DFT results

- beta-Ga2O3, Be(Ga)–Li(Ga) pair: r²SCAN lowest energy found relative to the nearest pair (charge -3, 4.47 Å apart) -0.16 eV
- CaAl2Te4 (Cccm): r²SCAN+rVV10 energy above hull 8 meV/atom, cohesive energy 3.73 eV/atom, density 4.56 g/cm³, formation energy with spin-orbit coupling -0.908 eV/atom